Simulation summary

Zn2SnO4 [Cmmm] | r²SCAN | n(Zn 3d) per atom summed over filled states 9.9 | centre of gravity of the occupied Zn 3d states with respect to the top of the valence band -4.62 eV | n(Sn 5s) per atom summed over filled states 0.6 | centre of gravity of the occupied Sn 5s states with respect to the top of the valence band -6.90 eV | n(Sn 5p) per atom summed over filled states 0.9 | centre of gravity of the occupied Sn 5p states with respect to the top of the valence band -4.43 eV
BaCuAsF [P4/nmm] | r²SCAN | stiffness matrix element C$_{11}$ 121 GPa | stiffness matrix element C$_{12}$ 27.4 GPa | stiffness matrix element C$_{13}$ 46.9 GPa | stiffness matrix element C$_{33}$ 78.3 GPa | stiffness matrix element C$_{44}$ 38.2 GPa | stiffness matrix element C$_{66}$ 22.2 GPa
TiN(100)/SiSe$_{2}$(010) stack | r²SCAN+rVV10 | minimum interfacial distance 2.87 angstrom | interface dipole (ID) -1.07 eV
RbSc$_{5}$Te$_{4}$Se$_{4}$ [Cm], biaxial ε$_{∥}$ = +2.4%, (001) plane | r²SCAN | unit-cell edge length a 21.29 angstrom | unit-cell edge length b 4.134 angstrom | c 9.939 angstrom | calculated density 4.489 g/cm^3 | nearest-neighbor distance averaged over all atoms 2.835 angstrom | shortest Rb–neighbor distance in the first coordination shell 3.711 angstrom
SrBi$_{3}$ [Pm$\bar{3}$m], (100) face, SrBi termination above 2 Bi | r²SCAN+rVV10 | work function φ 3.3 eV
Ca$_{4}$Pd$_{3}$Ag$_{2}$ [C2/m] | r²SCAN | electric field gradient V$_{zz}$ at Ag 4.46 ×10²¹ V/m² | EFG asymmetry parameter η at the Ag site 0.22
Ir3Au5 [P4/mmm], on the lattice of Ir3Rh5 | HSE | density of states within about 0.2 eV of the Fermi energy 0.610 states/eV per atom
Ga$_{2}$AlN$_{2}$As [P3m1] | r²SCAN | density of states within about 0.2 eV of the Fermi energy 0.086 states/eV per atom | Drude plasma energy ħω_p averaged over directions 2.537 eV | unscreened plasma energy in the basal plane 2.834 eV | orientationally averaged ρλ figure of merit 50.01 10⁻¹⁶ Ω m² | ρ$_{0λ}$ within the basal plane 41.50 10⁻¹⁶ Ω m²
Y$_{12}$Ni$_{6}$Bi [Im$\bar{3}$] | r²SCAN | n(Bi 6p) per atom summed over filled states 3.9 | centre of gravity of the occupied Bi 6p states with respect to the Fermi energy -2.99 eV
SnS$_{2}$O$_{6}$F$_{2}$ [P2$_{1}$/c] | r²SCAN+rVV10 and r²SCAN | wavenumber of the most intense infrared band 1212 1/cm | I$_{IR}$ of the strongest band 1612 km/mol | summed IR intensity ΣI_IR 7209 km/mol | maximum polar LO phonon wavenumber 1357 1/cm
YAlSn$_{2}$ [P4/mmm] | r²SCAN | CIELAB lightness L* 87 | CIELAB red-green coordinate a* 1 | b* (CIELAB color) 1 | metric chroma C*$_{ab}$ 2
Ba4Au2AsP [P2/m] | HSE | calculated VBM–CBM gap 1.1 eV
Pnnm RuSb2(010) on F-43m CdS(110) | r²SCAN+rVV10 | work of separation W$_{sep}$ 0.956 J m⁻² | minimum interfacial distance 2.61 angstrom | interface dipole (ID) -0.178 eV
Cs3Pb2PaS6 [C2/m] | r²SCAN+rVV10 | n(Cs 5p) per atom summed over filled states 6.0 | centre of gravity of the occupied Cs 5p states with respect to the top of the valence band -8.26 eV | n(Pb 6s) per atom summed over filled states 1.9 | centre of gravity of the occupied Pb 6s states with respect to the top of the valence band -6.35 eV | n(Pb 6p) per atom summed over filled states 1.5 | n(Pa 6d) per atom summed over filled states 2.7
Hf$_{3}$Ru$_{2}$Zn [P4/mmm] | r²SCAN | real permittivity ε′ at 633 nm 1.3 | Im(ε) at 633 nm 26
Ta$_{5}$VRh$_{2}$ [P$\bar{4}$m2] | r²SCAN | ⟨V$_{Bader}$⟩(Ta) 15.7 Å^3 | ⟨V$_{Bader}$⟩(V) 11.5 Å^3 | ⟨V$_{Bader}$⟩(Rh) 20.7 Å^3